Simulation summary

[r2SCAN] zinc-blende gallium mononitride: volume of the conventional unit cell = 90.96 Å³, number of formula units Z = 4
[PBEsol] CuGaGe [F-43m]: volume of the conventional unit cell (Z = 4) = 194.4 Å³